First-principles data

| Compound | Space group | Case | Functional | Remark | Result |
|---|---|---|---|---|---|
| SrPtAuZn | R3m | keeping the SrPtCuZn lattice | BEEF-vdW | doubtful | average band velocity magnitude at E$_F$ 7.047 10⁵ m/s |
| CsCl-type iron monosilicide | - | [001] axis strained uniaxially by -0.5% | LDA | doubtful | average band velocity magnitude at E$_F$ 1.775 10⁵ m/s |
| YbPd$_2$Pt | P4/mmm | biaxially strained by +1.6% in the (001) plane | HSE06 | - | average band velocity magnitude at E$_F$ 2.355 10⁵ m/s; elastic strain energy 3.248 meV atom⁻¹; half-trace of the in-plane stress tensor (compression negative) 1.853 GPa |
| Ta$_2$ZnAl | I4/mmm | keeping the Ta$_2$AuAl lattice | PBEsol | doubtful | average band velocity magnitude at E$_F$ 5.332 10⁵ m/s; Drude plasma frequency for light polarized along c 4.205 eV; ρλ product along [001] 16.21 10⁻¹⁶ Ω m² |
| IrCo3 | Pm-3m | - | PBEsol | - | average band velocity magnitude at E$_F$ 2.800 10⁵ m/s; maximum atom-resolved spin moment 1.702 Bohr magnetons |
| Ru$_2$AlCu | R-3m | keeping the Ru$_2$NiCu lattice | r²SCAN | - | average band velocity magnitude at E$_F$ 3.139 10⁵ m/s |
| Ag$_2$ZnSn | Cmmm | - | PBEsol+SOC | doubtful | average band velocity magnitude at E$_F$ 9.766 10⁵ m/s |
| Au$_3$Zn | Cmmm | keeping the Au$_3$Ag lattice | r²SCAN | doubtful | average band velocity magnitude at E$_F$ 11.27 10⁵ m/s |
| Cu3Au-type VPt$_3$ | - | - | v2-sregTM | doubtful | average band velocity magnitude at E$_F$ 2.739 10⁵ m/s |
| Zr$_2$PdGa | P4/mmm | - | v2-sregTM | doubtful | average band velocity magnitude at E$_F$ 3.764 10⁵ m/s |
| MgIrLi$_2$ | F-43m | - | mBEEF | doubtful | average band velocity magnitude at E$_F$ 6.387 10⁵ m/s |
| TiIn | P2$_1$/m | - | r²SCAN | doubtful | average band velocity magnitude at E$_F$ 2.548 10⁵ m/s |
| AuIn$_2$ | P4/mmm | keeping the PdIn$_2$ lattice | LAK | doubtful | average band velocity magnitude at E$_F$ 10.28 10⁵ m/s |